formula  symmetry  system  functional  result
cadmium zinc tin nitride (CdZn2Sn3N6)  Pna21  (110)-oriented surface  r2SCAN+rVV10  γ_surf 1.76 J m-2
CaH2(001) grown on AlSb(110)  -  -  r2SCAN+rVV10  work per unit area to separate the interface into two free surfaces 0.966 J m-2; closest atomic contact across the interface 1.72 angstrom; interfacial dipole -2.10 eV
Li2Au5Cd intermetallic  I4/mmm  -  DFT-r2SCAN  bare Drude plasma energy 7.77 eV; −Re(ε)/Im(ε) at a wavelength of 633 nm 2.5; solar absorptance of an opaque sample 20 %; T_lum (film thickness 10 nm) 44 %; hyperbolic window width 0.00 eV; mean ε2 over 800–2500 nm (interband only, no Drude term) 24
Mn3Co2  R-3m  -  DFT-r2SCAN  N_3d(EF) of Mn in states/(eV·Mn atom) 0.60; N_3d(EF) of Co in states/(eV·Co atom) 0.45